Calculated properties

We ran r2SCAN on Ti₂Mn₂IrPtAl₂ in P4̄m2 and found that its average volume per atom is 14 Å³ per atom.
When Ga₂UBr₆ in P2₁/c is calculated with r2SCAN+U, the μ_0M is 0.074 T.
We ran HSE06 on a (100) slab of anhydrite (CaSO₄) (top layer O, then CaSO₂, from the bulk band edges) and found that its E_vac − E_VBM is 8.9 eV.
We ran PBEsol on Zr₂HgAl in Amm2 and found that its density of states N(E) averaged over approximately E_F ± 0.2 eV is 0.999 states/eV per atom, its ⟨v_F⟩ is 3.070 10⁵ m/s and its ΔE relative to P4/mmm is 71.80 meV per atom.
When Rb2TcClF5 in I4mm is calculated with r2SCAN, the nearest-neighbour Tc–F distance is 1.94 Å, the nearest-neighbour Tc–Cl distance is 2.35 Å and the nearest-neighbour Rb–F distance is 3.11 Å.
When Sr₂MgIr₄Ga₃ in P4̄m2 is calculated with r2SCAN, the orbital-resolved DOS at E_F for Sr 4d (eV⁻¹ per Sr atom) is 0.16, the orbital-resolved DOS at E_F for Ir 5d (eV⁻¹ per Ir atom) is 0.31, the orbital-resolved DOS at E_F for Ga 4s (eV⁻¹ per Ga atom) is 0.048 and the orbital-resolved DOS at E_F for Ga 4p (eV⁻¹ per Ga atom) is 0.28.
We ran PBEsol+DMFT at 600 K on cubic SrVO₃ and found that its magnetic-ion contribution to the states at the poorer edge of the DMFT gap (0 if there is no gap or a wide band sets it) is 0.00 %.
When Y₃Au₄Zn₄ in Immm is calculated with r2SCAN, the Im ε_inter at ħω = 3 eV is 5.9 and the Im ε_inter at ħω = 5 eV is 7.2.
When clinohedrite (CaZnSiO₄·H₂O) (at a temperature of 600 K) is calculated with r2SCAN, the lattice thermal conductivity is 2.5 W/m-K, the isotopically pure lattice thermal conductivity is 2.5 W/m-K, the lattice contribution to the thermal conductivity with 100 nm grains is 2.1 W/m-K, the phonon thermal diffusivity D_ph is 0.79 mm²/s and the C_V/V is 3.13 MJ/(m³ K).
When a neutral Pd-on-Ge antisite in SrPdMnGe2 in I-4m2 (25-atom cell, from the pure elements) is calculated with r2SCAN, the energy of formation is 0.6 eV.
When Ti₃IrC in Imma is calculated with r2SCAN, the L* (CIELAB colour) is 74, the a* is 3, the CIE b* is 3 and the chroma (C*_ab) is 4.
When KHg₂InSe₄ in I222 is calculated with r2SCAN+rVV10, the m_h* (∥ c) is 1.5 m0, the effective mass of holes in the a direction is 1.8 m0 and the hole effective mass along b is 1.9 m0.
We ran PET-OMat-S (machine-learned potential) on Mg₂Hg₄TeSe₅ in Cm and found that its average volume per atom is 31 Å³ per atom.
We ran r2SCAN on the (001) PbFCl-type NdSeF surface (top layer Se, then Nd) and found that its outward relaxation of surface Se atoms relative to the slab center is 0.09 Å.
When (NH₄)₂VF₅ in Pnma is calculated with r2SCAN+U+rVV10, the zz component of the V electric-field-gradient tensor in its principal axis system is -6.84 ×10²¹ V/m², the asymmetry parameter η of the V EFG tensor is 0.09, the magnitude of e²qQ/h at the V site is 8.60 MHz and the highest V NQR frequency is 1.84 MHz.
When the HfN(100)/single-layer PtS₂ contact is calculated with r2SCAN+rVV10 with HSE06 band edges (remark: the sheet didn't stay whole; this method failed a lab check: a barrier's change between two contacts, against spectra), the n-SBH is 1.047 eV and the p-SBH is 1.603 eV.